compound & space group & method & result \\
\hline
La2PdPt3Sn4 & P-4m2 & r2SCAN & Pt 5d electron count per atom (filled states) 9.0; occupied Pt 5d band center relative to the Fermi level -3.63 eV; Sn 5s electron count per atom (filled states) 1.4; occupied Sn 5s band center relative to the Fermi level -7.94 eV; Sn 5p electron count per atom (filled states) 2.7; occupied Sn 5p band center relative to the Fermi level -3.30 eV \\
Sc4CO & Imma & r2SCAN & Sc 3d electron count per atom (filled states) 1.7; occupied Sc 3d band center relative to the Fermi level -1.89 eV; C 2p electron count per atom (filled states) 3.5; occupied C 2p band center relative to the Fermi level -2.79 eV; O 2p electron count per atom (filled states) 5.0; occupied O 2p band center relative to the Fermi level -6.42 eV \\
2H-silver gallium oxide & - & r2SCAN & Ag 4d electron count per atom (filled states) 9.7; occupied Ag 4d band centre relative to the VBM -3.24 eV; Ga 4s electron count per atom (filled states) 0.5; occupied Ga 4s band centre relative to the VBM -6.50 eV; Ga 4p electron count per atom (filled states) 0.7; occupied Ga 4p band centre relative to the VBM -4.49 eV \\
Rb₃TlTh₂S₆ & C2/m & r2SCAN+rVV10 & Th 5f electron count per atom (filled states) 0.6; occupied Th 5f band centre relative to the VBM -1.72 eV; S 3p electron count per atom (filled states) 4.8; occupied S 3p band centre relative to the VBM -2.05 eV \\
Sr₂Mg₂Ni₁₅ & R3̄m & r2SCAN & Ni 3d electron count per atom (filled states) 8.9; occupied Ni 3d band center relative to the Fermi level -1.91 eV \\
La₄PdTe₃ & P2/c & r2SCAN+rVV10 & Te 5s electron count per atom (filled states) 1.6; occupied Te 5s band center relative to the Fermi level -11.96 eV; Te 5p electron count per atom (filled states) 4.4; occupied Te 5p band center relative to the Fermi level -3.71 eV \\
CaVAsO6 & P-31c & r2SCAN & V 3d electron count per atom (filled states) 2.8; occupied V 3d band centre relative to the VBM -3.15 eV; As 4s electron count per atom (filled states) 0.6; occupied As 4s band centre relative to the VBM -8.52 eV; As 4p electron count per atom (filled states) 1.1; occupied As 4p band centre relative to the VBM -5.02 eV \\
Ni₂RhSb₆ & P3̄1m & r2SCAN & Ni 3d electron count per atom (filled states) 8.9; occupied Ni 3d band center relative to the Fermi level -2.45 eV; Rh 4d electron count per atom (filled states) 8.4; occupied Rh 4d band center relative to the Fermi level -2.71 eV; Sb 5s electron count per atom (filled states) 1.7; occupied Sb 5s band center relative to the Fermi level -9.32 eV \\
Cu₃SeS & P6₃mc & r2SCAN & Cu 3d electron count per atom (filled states) 9.7; occupied Cu 3d band center relative to the Fermi level -2.35 eV; Se 4p electron count per atom (filled states) 4.9; occupied Se 4p band center relative to the Fermi level -4.22 eV; S 3p electron count per atom (filled states) 4.9; occupied S 3p band center relative to the Fermi level -4.11 eV \\
BaSnAs & P4/nmm & r2SCAN+rVV10 & Ba 5p electron count per atom (filled states) 6.0; occupied Ba 5p band center relative to the Fermi level -13.24 eV; Sn 5s electron count per atom (filled states) 1.6; occupied Sn 5s band center relative to the Fermi level -6.95 eV; Sn 5p electron count per atom (filled states) 2.5; As 4s electron count per atom (filled states) 1.7 \\
Zn₃In₂S₆ & P3m1 & r2SCAN+rVV10 & Zn 3d electron count per atom (filled states) 10; occupied Zn 3d band centre relative to the VBM -6.87 eV; In 5s electron count per atom (filled states) 0.9; occupied In 5s band centre relative to the VBM -7.78 eV; In 5p electron count per atom (filled states) 1.5; S 3p electron count per atom (filled states) 4.9 \\
Zr₃Si & P4₂/n & r2SCAN & Zr 4d electron count per atom (filled states) 3.1; occupied Zr 4d band center relative to the Fermi level -1.41 eV; Si 3p electron count per atom (filled states) 3.1; occupied Si 3p band center relative to the Fermi level -2.66 eV \\
CaCuZn11 & C2/m & r2SCAN & Cu 3d electron count per atom (filled states) 9.8; occupied Cu 3d band center relative to the Fermi level -3.48 eV; Zn 3d electron count per atom (filled states) 10; occupied Zn 3d band center relative to the Fermi level -7.69 eV \\
Zr₄SnSb₇ & Pm & r2SCAN & Zr 4d electron count per atom (filled states) 3.2; occupied Zr 4d band center relative to the Fermi level -2.28 eV; Sn 5s electron count per atom (filled states) 1.4; occupied Sn 5s band center relative to the Fermi level -7.46 eV; Sn 5p electron count per atom (filled states) 2.6; occupied Sn 5p band center relative to the Fermi level -3.38 eV \\
NaSrCrF6 & P21/c & r2SCAN+U & Cr 3d electron count per atom (filled states) 3.9; occupied Cr 3d band centre relative to the VBM -2.05 eV; F 2p electron count per atom (filled states) 5.7; occupied F 2p band centre relative to the VBM -3.56 eV \\
CuCr3(PO4)4 & Pm & r2SCAN+U & O 2p electron count per atom (filled states) 5.0; occupied O 2p band centre relative to the VBM -3.71 eV \\
La₂IrAu & R3̄m & r2SCAN & Au 5d electron count per atom (filled states) 9.6; occupied Au 5d band center relative to the Fermi level -4.89 eV \\
MoSCl₃ & C2/c & r2SCAN+U+rVV10 & Mo 4d electron count per atom (filled states) 4.6; S 3p electron count per atom (filled states) 4.0; occupied S 3p band centre relative to the VBM -3.69 eV; Cl 3p electron count per atom (filled states) 5.4; occupied Cl 3p band centre relative to the VBM -2.36 eV \\
LaPdAl₅ & P4/mmm & r2SCAN & La 5d electron count per atom (filled states) 3.0; occupied La 5d band center relative to the Fermi level -2.65 eV; La 4f electron count per atom (filled states) 0.2; occupied La 4f band center relative to the Fermi level -1.53 eV; Pd 4d electron count per atom (filled states) 9.3; occupied Pd 4d band center relative to the Fermi level -4.69 eV \\
YH3 & Fm-3m & r2SCAN & Y 4d electron count per atom (filled states) 2.0; occupied Y 4d band center relative to the Fermi level -5.68 eV; H 1s electron count per atom (filled states) 1.2; occupied H 1s band center relative to the Fermi level -5.87 eV \\
VPd₆Sn & P4/mmm & r2SCAN & Sn 5p electron count per atom (filled states) 2.4; occupied Sn 5p band center relative to the Fermi level -4.45 eV \\
Y₅Sc₄Rh₄ & I4/m & r2SCAN & Y 4d electron count per atom (filled states) 2.0; occupied Y 4d band center relative to the Fermi level -1.83 eV; Sc 3d electron count per atom (filled states) 1.8; occupied Sc 3d band center relative to the Fermi level -1.77 eV; Rh 4d electron count per atom (filled states) 8.5; occupied Rh 4d band center relative to the Fermi level -2.64 eV \\
Zr₂PdGa₈ & P4/mmm & r2SCAN & Ga 4p electron count per atom (filled states) 2.0; occupied Ga 4p band center relative to the Fermi level -4.22 eV \\
C₂H₆N₂S & P1̄ & r2SCAN+rVV10 & S 3p electron count per atom (filled states) 4.5; occupied S 3p band centre relative to the VBM -1.21 eV \\
BaPdTlPb & Cmc2₁ & r2SCAN & Tl 6p electron count per atom (filled states) 2.1; occupied Tl 6p band center relative to the Fermi level -2.30 eV; Pb 6s electron count per atom (filled states) 1.7; occupied Pb 6s band center relative to the Fermi level -8.49 eV; Pb 6p electron count per atom (filled states) 2.9; occupied Pb 6p band center relative to the Fermi level -2.16 eV \\
Ta₅Zn & Cmmm & r2SCAN & Ta 5d electron count per atom (filled states) 4.1; occupied Ta 5d band center relative to the Fermi level -1.85 eV; Zn 3d electron count per atom (filled states) 9.9; occupied Zn 3d band center relative to the Fermi level -7.20 eV \\
Ba₃Cu₂O₅ & Immm & r2SCAN & Ba 5p electron count per atom (filled states) 5.8; occupied Ba 5p band centre relative to the VBM -11.37 eV; Cu 3d electron count per atom (filled states) 9.3; occupied Cu 3d band centre relative to the VBM -2.76 eV; O 2p electron count per atom (filled states) 5.3; occupied O 2p band centre relative to the VBM -2.30 eV \\
FeNi₂Zn & I4/mmm & r2SCAN & Fe 3d electron count per atom (filled states) 6.6; occupied Fe 3d band center relative to the Fermi level -3.55 eV; Ni 3d electron count per atom (filled states) 8.9; occupied Ni 3d band center relative to the Fermi level -2.34 eV; Zn 3d electron count per atom (filled states) 10; occupied Zn 3d band center relative to the Fermi level -7.58 eV \\
MnFe₂Ga₃ & Cmmm & r2SCAN & Ga 4p electron count per atom (filled states) 2.5; occupied Ga 4p band center relative to the Fermi level -4.23 eV \\
Ca₄Mg₃Al & P4/mmm & r2SCAN & Al 3p electron count per atom (filled states) 3.1; occupied Al 3p band center relative to the Fermi level -1.33 eV \\
Ba₃Hg₁₀In & Immm & r2SCAN & In 5p electron count per atom (filled states) 3.0; occupied In 5p band center relative to the Fermi level -2.52 eV \\
Sc₂MgIr₅B₂ & P4/mbm & r2SCAN & Sc 3d electron count per atom (filled states) 1.8; occupied Sc 3d band center relative to the Fermi level -2.75 eV; Ir 5d electron count per atom (filled states) 8.0; occupied Ir 5d band center relative to the Fermi level -3.24 eV; B 2p electron count per atom (filled states) 2.6; occupied B 2p band center relative to the Fermi level -5.17 eV \\